1. Y3Mg3Zn8 (Immm): r²SCAN states at the Fermi level per eV per atom of its element (Y 4d) 1.28, states at the Fermi level per eV per atom of its element (Zn 3d) 0.009
2. Y3Au4In7 (C2/m): r²SCAN states at the Fermi level per eV per atom of its element (Y 4d) 0.61, states at the Fermi level per eV per atom of its element (Au 5d) 0.066, states at the Fermi level per eV per atom of its element (In 5s) 0.041, states at the Fermi level per eV per atom of its element (In 5p) 0.23
3. SbO2F (C2/c), at 600 K: r²SCAN lattice thermal conductivity within one 100 nm grain (a) 6.2 W/(m K), lattice thermal conductivity within one 100 nm grain (b) 6.3 W/(m K), lattice thermal conductivity within one 100 nm grain (c) 9.1 W/(m K)
4. Tl2CuCo3F12 (P1): r²SCAN+U shifted to the HSE06 gap refractive index at long wavelengths 1.78, electronic permittivity 3.17, birefringence at long wavelengths 0.223, birefringence at 589 nm 0.832, onset of direct absorption at 1 per μm 1.86 eV
5. TiCoPd2 (P4/mmm): r²SCAN interband ε2 (0.5 eV) 25, interband ε2 (0.75 eV) 24, interband ε2 (1 eV) 27, interband ε2 (1.25 eV) 40, interband ε2 (1.5 eV) 45, interband ε2 (2 eV) 48
6. BaCuBSe3(001) surface (C2/m), 14.1-Å-thick slab: HISS+SOC surface electron affinity 3.1 eV
7. Pb4Ga4GeS12 (P-421c), (001) biaxial strain, ε = +3.6%: GGA-PBEsol energy relative to the unstrained cell 11.04 meV/atom, mean in-plane stress, positive in tension 2.020 GPa
8. Co3RhAs4 (Pm): r²SCAN with spin–orbit coupling spin magnetisation 0.15 T
9. LuBiCl6 (C2): r²SCAN+rVV10 vibrational free energy (50 K) 25 meV/atom, vibrational free energy (100 K) 18 meV/atom, vibrational free energy (200 K) -7 meV/atom, vibrational free energy (298 K) -44 meV/atom, vibrational free energy (600 K) -201 meV/atom, vibrational free energy (1000 K) -467 meV/atom
10. FeRh2Se4 (Cm): r²SCAN largest spin moment within a sphere 3.07 μB
11. CsLaZn2Cl8 (R-3): r²SCAN+rVV10 quadrupole coupling size (La) 5.80 MHz, highest NQR line (La) 1.24 MHz, field gradient Vzz (Zn) -4.89 ×10²¹ V/m², field gradient's asymmetry (Zn) 0.00, quadrupole coupling size (Zn) 14.4 MHz, highest NQR line (Zn) 4.33 MHz
12. La2Ni2O5 (P42/m): HSE calculated least direct gap 3.32 eV, calculated band gap with spin-orbit coupling 3.31 eV